Calculated properties

Formula, Space group, System, Functional, Remark, Result
P63/mmc VP(10-10) on Fm-3m SrTe(100), -, -, r2SCAN+rVV10 with HSE06 band edges, this method failed a lab check: a barrier's change between two metals on one substrate, Ec − EF at the interface 1.58 eV; EF − Ev at the interface 0.622 eV
tetragonal AuGe₃Pt₄Y₂, "P4̄m2, #115", -, r²SCAN, -, lightness (L*) 71; colour parameter a* 7; color parameter b* 1; C*ab 7
monoclinic La₂LiO₆Ta, "P2₁/c, #14", +3.6% shear strain between [100] and [010], r²SCAN, -, total energy per atom referenced to zero strain 2.538 meV/atom; stress in shear 1.748 GPa
LiAlP4O12, Pbcn, -, r²SCAN, -, bulk elastic modulus 51 GPa